We ran optB86b-vdW on a germanium-for-carbon substitution (Ge_C) (next to 1 Ti and 3 W) in WTiSiC3 (P3m1) (sublattice concentration 1/12) (remark: doubtful: it includes the strain energy of another functional's geometry) and found that its substitution energy is 1.42 eV.
When a lead-for-indium substitution (Pb_In) (next to 4 As) in In3Ga3As5Sb (Pmm2) (sublattice concentration 1/6) is calculated with PET-OMAD-S (machine-learned potential), the substitution energy is 1.10 eV.